Simulation summary

According to r2SCAN meta-GGA, rock-salt RbF [Fm-3m] has a C_v(50 K) of 20.6 J/(mol K), a C_v(100 K) of 36.8 J/(mol K), a C_v(200 K) of 45.8 J/(mol K), a C_v(298 K) of 48.0 J/(mol K), a C_v(600 K) of 49.4 J/(mol K) and a C_v(1000 K) of 49.8 J/(mol K). As measured, it has a heat capacity of 50.2 J/(mol K) (283 K).

According to r2SCAN meta-GGA, B2 Co7 Y3 [#194] has a distance to the convex hull of 91 meV per atom, a cohesive energy of the solid of 5.03 eV atom⁻¹, a total density of states (TDOS) at E_F of 0.57 per eV per atom, a bare linear specific-heat coefficient γ_b of 16.1 mJ/(mol K²) and a mass per unit volume of 7.36 g cm⁻³.

At the r2SCAN meta-GGA level, FeCoB amorphous alloy (atomic ratio Fe:Co:B = 82:8:10) (remark: a learned potential made the glass) shows a vibrational entropy at 300 K of 3.27 k_B per atom and an energy of zero-point motion of 42.6 meV per atom.

At the r2SCAN meta-GGA level, Nb1 Pd12 Sn3 [#123] shows a distance to the convex hull of 1 meV per atom, a cohesive energy of the solid of 4.57 eV atom⁻¹, a total density of states (TDOS) at E_F of 0.19 per eV per atom, a bare linear specific-heat coefficient γ_b of 7.0 mJ/(mol K²), a mass per unit volume of 11.32 g cm⁻³ and a ΔE_f with SOC of -0.481 eV atom⁻¹.